Calculated properties

Calculations on Bi on Cu's site in BiCuO2 [P21/m] (in the growth that favours it most) with r2SCAN+rVV10 with HSE06 band edges (remark: further charges may be stable) yield a formation energy with Fermi level in mid gap of 1.36 eV.

Calculations on orthorhombic KAgCO3 (potassium silver carbonate) [No. 73] (at T = 300 K) with DFT-r2SCAN yield a frequency below which heat is carried in 100 nm grains (50%) of 49 cm-1.

With r2SCAN + SOC, we obtain for hexagonal As1 Au1 Ba1 [No. 194] (remark: The undoped crystal's own electrons and holes change the coefficient by 10 μV/K or more up to 10²⁰ per cm³ at 300 K, up to 10²⁰ at 600 K and up to 10²⁰ at 900 K, and the second set's often at heavier doping and lower temperature too. Those values, of which some even have their sign reversed, hang on the overlap, and on giving electrons and holes the same relaxation time. r2SCAN can close a real gap) a undoped Seebeck coefficient (a, 300 K) of 14 μV/K, a undoped Seebeck coefficient (a, 600 K) of -9 μV/K, a undoped Seebeck coefficient (a, 900 K) of -23 μV/K and a undoped Seebeck coefficient (c, 300 K) of 33 μV/K.

Calculations on La on Sr's site in Sr4Nb2O9 [P63/m] (site 2b at 0 0 0) with DFT-HSE06 yield a transition level above valence band (+1/0) of 4.55 eV and a transition level below conduction band (+1/0) of 0.86 eV.

Calculations on As2SO2 [P1] (P1 order with 44% unlike pairs) with PBEsol+D3(BJ) (remark: doubtful: it includes the strain energy of another functional's geometry) yield an energy of formation of -0.74 eV/atom.

Calculations on cubic O1 Sc1 Y3 [No. 221] with MACE-MPA-0 (machine-learned potential) (remark: without LO-TO splitting) yield a top optical phonon of 299 cm-1.

With MN12-SX, we obtain for trigonal Ca2 Mg1 Se3 [No. 164] a computed smallest direct gap of 4.130 eV.

With r2SCAN shifted to the HSE06 gap, we obtain for monoclinic Cs1 F6 Hg1 [No. 12] a computed onset above band gap of 0.08 eV, a direct absorption at 589 nm of 3.1 per μm and an efficiency of an ideal solar cell 0.5 μm thick by direct absorption of 16.9 %.

Calculations on rhombohedral Ca2 Pt3 Si1 [No. 166] with PBEsol + SOC yield a plasma energy (a) of 3.4 eV and a plasma energy (c) of 5.6 eV.

Calculations on hexagonal Ge1 Sc1 Tc1 [No. 189] with DFT-r2SCAN yield a volume of 16.5 Å³/atom.

With r2SCAN+U, we obtain for monoclinic Ba3Cr2O8 (barium chromate(V)) [No. 9] an electron density of states mass of 15 m_e, an effective density of conduction states at 300 K of 1.5e+21 per cm³, a distance to the next conduction band of its spin of 0.00 eV, a distance to the conduction bottom of the other spin of 0.80 eV, a hole mass of 9.5 m_e and a hole density of states mass of 4.7 m_e.

With DFT-PBEsol, we obtain for tetragonal Al1 Ni6 Zr1 [No. 123] (under an applied pressure of 4 GPa) a lowest optical phonon at the zone centre (negative if imaginary) of 148.4 cm⁻¹.

With DFT-PBEsol, we obtain for Cs3Tl2GaO6 [C2/m] (remark: doubtful) a hole mass (harmonic mean over directions) of 1.498 m_e.

Calculations on hexagonal Cu1 La1 Zn3 [No. 194] with DFT-r2SCAN yield a volume of 18.6 Å³/atom.

Calculations on the (010) surface of Na2TiCl4 [Pbam] (ending in Cl over Ti, from the bulk band edges) with DFT-HSE06 yield a surface electron affinity of 1.85 eV.

With DFT-r2SCAN, we obtain for cubic Ir1 Ni1 P1 [No. 216] a bulk modulus of 251 GPa.